DFT results

compound & space group & case & expt. & method & calculated band gap [eV] \\
\hline
Cs3Pu2O7 & I4/mmm & - & - & HSE06 & 0.0 \\
AlMg$_2$SbN$_4$ & Pmn2$_1$, no. 31 & -1.5% axial strain in the [001] direction & - & HSE06 & 3.1 \\
InSc$_2$YN$_4$ & P4/mmm, no. 123 & (001) biaxial strain, ε = -1% & - & mBJ & 1.3 \\
CsNdO2 & R-3m & at 8 GPa & - & HSE06 & 3.0 \\
RhGe$_2$ & C2/m, no. 12 & - & - & r²SCAN & 0.0 \\
(010) Al$_3$Ir surface & Pnma, no. 62 & 11.5-Å-thick slab & - & HSE06 & 0.0 \\
Ir$_2$Lu & Fd$\bar{3}$m, no. 227 & - & band gap 0 eV (C15, a metal, no gap) & MS2 & 0.0 \\
BaSrAg2P2 & P-3m1, #164 & - & - & TASK & 0.9 \\